{"formula": "GeZr2S3Se3", "sg": "P3m1", "case": "+1.5% biaxial strain in the (10-10) plane, other dimensions held", "xc": "HSE06 hybrid DFT", "calculated band gap [eV]": 0.5}
{"formula": "Zr4GaZnC2", "sg": "P-6m2", "xc": "GGA-PBEsol", "lowest zone-center optical phonon frequency (negative if imaginary) [cm⁻¹]": 51.08}
{"formula": "InGeTe₃", "sg": "P3̄1m", "xc": "HSE06 hybrid DFT", "calculated minimum direct energy gap [eV]": 1.189}
{"formula": "CoGe", "sg": "P-62m", "xc": "r2SCAN meta-GGA", "shear elastic modulus [GPa]": 100, "E [GPa]": 252}
{"formula": "K2LiVO4", "sg": "Cmc21", "xc": "r2SCAN meta-GGA", "ΔE(VB1–VB2) [eV]": 0.00}
{"formula": "BaAsSe₃", "sg": "P2₁/c", "xc": "r²SCAN+rVV10", "ΔE(VB1–VB2) [eV]": 0.00}
{"formula": "Ba₂PtHfO₆", "sg": "Fm3̄m", "case": "holes in the valence band", "xc": "HSE06 + spin-orbit coupling", "maximum PF/τ at 300 K [×10¹⁰ W/(m K² s)]": 16, "maximum PF/τ at 600 K [×10¹⁰ W/(m K² s)]": 30, "maximum PF/τ at 900 K [×10¹⁰ W/(m K² s)]": 35}
{"formula": "MoSeS (molybdenum sulfoselenide)", "sg": "P3̄m1", "xc": "HSE06 + spin-orbit coupling", "intrinsic a-axis conductivity per unit relaxation time (σ_a/τ) at T = 900 K [×10¹⁸ per Ω m s]": 0.0060, "intrinsic σ/τ along c at 900 K [×10¹⁸ per Ω m s]": 0.0020}
{"formula": "CsNpCl6", "sg": "R-3m", "xc": "r²SCAN+rVV10", "conduction-band density-of-states effective mass [m_0]": 7.3, "effective density of states for electrons at T = 300 K [per cm³]": 4.9e+20, "spacing of the two lowest conduction bands in the spin channel of the CBM [eV]": 0.02, "hole effective mass [m_0]": 17, "density of states effective mass of holes [m_0]": 11, "valence band effective density of states N_v at 300 K [per cm³]": 8.8e+20}
{"formula": "KCe₃S₆", "sg": "P2₁/m", "xc": "r²SCAN+rVV10", "mean energy of the filled sulfur 3p states measured from the Fermi level [eV]": -2.44}
{"formula": "SrPtAsO₆", "sg": "P312", "xc": "r2SCAN meta-GGA", "DOS(E_F) (with SOC) [per eV per atom]": 0.36}
{"formula": "SrY₂Se₄", "sg": "P2/m", "xc": "WC", "hole effective mass (harmonic mean over directions) [m_0]": 0.466}
{"formula": "Pnma NiGe(001) on R-3m Bi3Se4(0001)", "xc": "r²SCAN+rVV10", "work of separation [J/m2]": 1.25, "shortest interfacial contact distance [Å]": 2.35, "Φ(film) − Φ(substrate) [eV]": -0.358}
{"formula": "β-manganese(II) tetraborate", "case": "(110) slab, B termination above O, from the bulk band edges", "xc": "r²SCAN+U", "surface electron affinity χ [eV]": 0.7}
{"formula": "ZnBe2Se3", "sg": "Cc", "xc": "r2SCAN meta-GGA", "elastic constant C46 [GPa]": -12.5}
{"formula": "LaYSi", "sg": "P4/nmm", "xc": "r2SCAN meta-GGA", "EFG tensor eigenvalue V_zz for La [×10²¹ V/m²]": 0.62, "η of the EFG at La": 0.00, "abs(C_Q) for La [MHz]": 3.08, "La NQR frequency ν_NQR (highest line) [MHz]": 0.660, "EFG tensor eigenvalue V_zz for Y [×10²¹ V/m²]": -4.64, "η of the EFG at Y": 0.00}
{"formula": "YBi₂₂CuAl₈O₄₈", "sg": "Pm", "xc": "r²SCANh", "calculated band gap in the presence of spin-orbit coupling [eV]": 1.65, "volumetric mass density [g cm⁻³]": 8.06}
{"formula": "KLaGeS₄", "sg": "P2₁", "xc": "r²SCAN+rVV10 and r²SCAN", "elastic constant C44 [GPa]": 9.8, "elastic constant C55 [GPa]": 15.4, "elastic constant C66 [GPa]": 14.0, "elastic constant C15 [GPa]": -9.8, "elastic constant C25 [GPa]": 1.0, "elastic constant C35 [GPa]": 0.3}
{"formula": "La(SeO₃)F", "sg": "P2₁/c", "xc": "r2SCAN meta-GGA", "electron band mass [m_0]": 10.00}
{"formula": "TiPd3Be2", "sg": "P4/mmm", "xc": "r2SCAN meta-GGA", "intraband plasma frequency [eV]": 4.05, "RMS Fermi velocity [×10⁵ m/s]": 5.35, "electrical resistivity times electron MFP [×10⁻¹⁶ Ω m²]": 17.4, "lowest free-carrier plasma energy [eV]": 3.83, "maximum plasma frequency [eV]": 4.15, "ρλ product along the best axis [×10⁻¹⁶ Ω m²]": 15.4}
{"formula": "C₁₄H₂₈N₂O₈", "sg": "P1̄", "xc": "r²SCAN+rVV10", "conduction-band density-of-states effective mass [m_0]": 3.5, "effective density of states for electrons at T = 300 K [per cm³]": 1.7e+20, "E_CB2 − E_CB1 [eV]": 0.20, "hole effective mass [m_0]": 6.8, "density of states effective mass of holes [m_0]": 11, "valence band effective density of states N_v at 300 K [per cm³]": 9.7e+20}
{"formula": "monoclinic La₂Si₂O₇ (011) covered by cubic SiGe (110)", "xc": "r²SCAN+rVV10 with HSE06 band edges", "ΔE_v (film relative to the substrate) [eV]": 2.32, "ΔE_c (film relative to the substrate) [eV]": -3.62}
{"formula": "In₄NPBi₂", "sg": "P3m1", "case": "under 4 GPa pressure", "xc": "HSE06 hybrid DFT", "remark": "doubtful", "density of states within about 0.2 eV of the Fermi energy [states/eV per atom]": 0.337}
{"formula": "Ba₂AgO₆I", "sg": "R3̄", "case": "Br-on-I substitution (Br(I)), 1 of 4 replaced", "xc": "PBEsol+D3(BJ)", "remark": "doubtful: it includes the strain energy of another functional's geometry", "substitution energy [eV]": 3.8}
{"formula": "Sc₄Pt₂Sn", "sg": "P6₃/mmc", "xc": "r2SCAN meta-GGA", "density of electronic states at ε_F [per eV per atom]": 0.39}
{"formula": "amorphous Ge21Sb17Te62", "xc": "r²SCAN with HSE06's shift", "remark": "a learned potential made the glass; this method failed a lab check: Tauc gap, between like materials", "calculated Tauc bandgap E_g [eV]": 0.556}
{"formula": "Zn₃V₄(PO₄)₆", "sg": "P1̄", "xc": "r²SCAN+U", "highest spin moment in any atom-centred sphere [μ_B]": 1.51}
{"formula": "Pt₂Si on top of Si (111), with segregated Ga", "xc": "r²SCAN with HSE06 band edges", "remark": "this method failed its lab check", "E_c − E_F at the interface [eV]": 0.68, "E_F − E_v at the interface [eV]": 0.44}
{"formula": "ferroelectric LiTaO3", "sg": "R3c", "case": "+1.5% biaxial strain in the (0001) plane", "xc": "GGA-PBEsol", "lowest zone-center optical phonon frequency (negative if imaginary) [cm⁻¹]": 134.9, "mean phonon thermal conductivity κ_ph at a temperature of 300 K [W/(m·K)]": 4.535, "κ_L perpendicular to c at 300 K [W/(m·K)]": 4.057, "lattice thermal conductivity κ_L along c at 300 K [W/(m·K)]": 5.490, "mean κ_lat of the monoisotopic crystal at T = 300 K [W/(m·K)]": 4.541, "expt.": "unstrained LiTaO3 (R3c): thermal conductivity 4.2 W/(m K) (single crystal)"}
{"formula": "Cd5Hg3S7Te", "sg": "Cm", "xc": "GGA-PBEsol", "remark": "doubtful: the gap is so narrow that the bands may be inverted", "hole effective mass (harmonic mean over directions) [m_0]": 0.114}
{"formula": "Mg₆ZnBi", "sg": "Amm2", "xc": "r2SCAN meta-GGA", "real part of the dielectric constant at a wavelength of 633 nm": -31, "ε_2 at 633 nm": 26}
{"formula": "Cu₂Au₂Zn₇", "sg": "C2/m", "xc": "r2SCAN meta-GGA", "R at λ = 450 nm [%]": 69, "R at λ = 550 nm [%]": 66, "R at λ = 633 nm [%]": 68, "R at λ = 650 nm [%]": 68}